First-principles data

MgZnAl3 (space group P21/m); r2SCAN meta-GGA; Vzz at the Mg nucleus 0.84 ×10²¹ V/m²; electric field gradient asymmetry η at the magnesium nucleus 0.91; abs(CQ) for Mg 4.05 MHz; frequency of the uppermost Mg NQR line 1.09 MHz; Vzz at the Zn nucleus -1.82 ×10²¹ V/m²; electric field gradient asymmetry η at the zinc nucleus 0.81
trigonal Ti3TaSn2C2 (space group No. 156); r2SCAN meta-GGA; Vzz at the Ta nucleus 7.17 ×10²¹ V/m²; electric field gradient asymmetry η at the tantalum nucleus 0.00; abs(CQ) for Ta 550 MHz; frequency of the uppermost Ta NQR line 118 MHz
tetragonal LaScPt2Ga (space group No. 119); r2SCAN meta-GGA; Vzz at the La nucleus 13.8 ×10²¹ V/m²; electric field gradient asymmetry η at the lanthanum nucleus 0.00; abs(CQ) for La 68.7 MHz; frequency of the uppermost La NQR line 14.7 MHz; Vzz at the Sc nucleus 1.88 ×10²¹ V/m²; electric field gradient asymmetry η at the scandium nucleus 0.00
monoclinic Pd8ZnSb2 (space group No. 12); r2SCAN meta-GGA; Vzz at the Zn nucleus 2.99 ×10²¹ V/m²; electric field gradient asymmetry η at the zinc nucleus 0.73; abs(CQ) for Zn 8.83 MHz; frequency of the uppermost Zn NQR line 2.44 MHz; Vzz at the Sb nucleus 6.60 ×10²¹ V/m²; electric field gradient asymmetry η at the antimony nucleus 0.36
triclinic Na2AuInCl6 (space group No. 1); r2SCAN+rVV10; Vzz at the In nucleus -6.31 ×10²¹ V/m²; electric field gradient asymmetry η at the indium nucleus 0.64; abs(CQ) for In 118 MHz; frequency of the uppermost In NQR line 18.9 MHz
Tb4RhCd (space group F-43m); r2SCAN meta-GGA; Vzz at the Rh nucleus 11.4 ×10²¹ V/m²; electric field gradient asymmetry η at the rhodium nucleus 0.00; Vzz at the Cd nucleus 1.92 ×10²¹ V/m²; electric field gradient asymmetry η at the cadmium nucleus 0.00
cubic MgTi3N (space group No. 221); r2SCAN meta-GGA; Vzz at the Mg nucleus 0.00 ×10²¹ V/m²; Vzz at the Ti nucleus -7.70 ×10²¹ V/m²; electric field gradient asymmetry η at the titanium nucleus 0.00; abs(CQ) for Ti 46.0 MHz; frequency of the uppermost Ti NQR line 9.85 MHz; Vzz at the N nucleus 0.00 ×10²¹ V/m²
hexagonal Lu2In (space group No. 194); r2SCAN meta-GGA; Vzz at the In nucleus 1.59 ×10²¹ V/m²; electric field gradient asymmetry η at the indium nucleus 0.00; abs(CQ) for In 29.6 MHz; frequency of the uppermost In NQR line 4.94 MHz
monoclinic C10H11CrNO2 (space group No. 11); r2SCAN+rVV10; Vzz at the N nucleus -7.50 ×10²¹ V/m²; electric field gradient asymmetry η at the nitrogen nucleus 0.23; abs(CQ) for N 3.71 MHz; frequency of the uppermost N NQR line 2.99 MHz; Vzz at the Cr nucleus -2.91 ×10²¹ V/m²; electric field gradient asymmetry η at the chromium nucleus 0.46
CsNa2LaCl6 (space group R3); r2SCAN+rVV10; Vzz at the Cs nucleus 6.42 ×10²¹ V/m²; electric field gradient asymmetry η at the cesium nucleus 0.00; abs(CQ) for Cs 0.532 MHz; frequency of the uppermost Cs NQR line 0.114 MHz; Vzz at the La nucleus 1.38 ×10²¹ V/m²; electric field gradient asymmetry η at the lanthanum nucleus 0.00
Ti4Ni5Cu (space group P4/mmm); r2SCAN meta-GGA; Vzz at the Cu nucleus 4.88 ×10²¹ V/m²; electric field gradient asymmetry η at the copper nucleus 0.00; abs(CQ) for Cu 26.0 MHz; frequency of the uppermost Cu NQR line 13.0 MHz
hexagonal Cs6BaO4 (space group No. 186); r2SCAN+rVV10; Vzz at the Ba nucleus 3.93 ×10²¹ V/m²; electric field gradient asymmetry η at the barium nucleus 0.00; abs(CQ) for Ba 22.4 MHz; frequency of the uppermost Ba NQR line 11.2 MHz
orthorhombic Ba2SbSe3 (space group No. 71); r2SCAN+rVV10; Vzz at the Ba nucleus 3.50 ×10²¹ V/m²; electric field gradient asymmetry η at the barium nucleus 0.07; abs(CQ) for Ba 20.0 MHz; frequency of the uppermost Ba NQR line 9.99 MHz; Vzz at the Sb nucleus -26.0 ×10²¹ V/m²; electric field gradient asymmetry η at the antimony nucleus 0.45
monoclinic TlRu(SO4)2 (space group No. 12); r2SCAN meta-GGA; Vzz at the S nucleus -2.54 ×10²¹ V/m²; electric field gradient asymmetry η at the sulfur nucleus 0.08; abs(CQ) for S 4.25 MHz; frequency of the uppermost S NQR line 2.13 MHz
KAg2AsO4 (space group I-42m); r2SCAN meta-GGA; Vzz at the As nucleus 0.22 ×10²¹ V/m²; electric field gradient asymmetry η at the arsenic nucleus 0.00; abs(CQ) for As 1.64 MHz; frequency of the uppermost As NQR line 0.820 MHz; Vzz at the O nucleus 11.8 ×10²¹ V/m²; electric field gradient asymmetry η at the oxygen nucleus 0.52
cubic Ba3CaAu (space group No. 221); r2SCAN meta-GGA; Vzz at the Ba nucleus -6.77 ×10²¹ V/m²; electric field gradient asymmetry η at the barium nucleus 0.00; abs(CQ) for Ba 38.6 MHz; frequency of the uppermost Ba NQR line 19.3 MHz; Vzz at the Ca nucleus 0.00 ×10²¹ V/m²; Vzz at the Au nucleus 0.00 ×10²¹ V/m²